DFT results

Task: estimate the DFT-PBEsol result for cubic CaZrO3 (No. 221).
Answer: unit cell volume (5 atoms) 68.90 Å³

Q: What does DFT-r2SCAN give for lithium calcium nickel nitride (LiCa2NiN2) (No. 47)?
A: The cell volume (Z = 1) is 90.72 Å³.

Q: What does r2SCAN+rVV10 give for Ba2Pd2SbAs (No. 187)?
A: The conventional cell volume is 167.0 Å³, the number of atoms in the cell is 6 and the volume per atom is 27.83 Å³.

Task: estimate the DFT-PBEsol result for indium gallium selenide (InGa3Se4) (No. 221).
Answer: unit cell volume 170.4 Å³ and number of atoms in the cell 8

Task: estimate the DFT-PBEsol result for yttrium aluminum tin silicide (Y2AlSnSi2) (No. 2).
Answer: conventional cell volume 123.3 Å³ and number of formula units Z 1

Q: What does DFT-HSE06 give for yttrium silver copper silicide (YAgCuSi2) (No. 119)?
A: The cell volume V (Z = 2) is 171.4 Å³.

Q: What does DFT-r2SCAN give for Sr2MgTeO6 (No. 12)?
A: The volume of the unit cell (20 atoms) is 248.8 Å³.

Task: estimate the r2SCAN+rVV10 result for layered LiRhO2 (R-3m).
Answer: unit cell volume (hexagonal axes) 111.4 Å³, number of atoms in the cell 12 and volume per atom 9.280 Å³

Task: estimate the DFT-PBEsol result for CuAu3Ag2In4Sn2 (No. 5).
Answer: unit-cell volume 526.0 Å³ and number of atoms in the cell 24

Task: estimate the DFT-r2SCAN result for Cu10ZnAl6 (P-31m).
Answer: cell volume (17 atoms) 220.3 Å³

Task: estimate the r2SCAN+rVV10 result for FeVO3 (P63/mmc).
Answer: volume of the unit cell 104.4 Å³ and number of formula units Z 2

Q: What does r2SCAN+rVV10 give for Cd4S2SeTe (I-42m)?
A: The unit cell volume is 448.9 Å³ and the number of formula units Z is 2.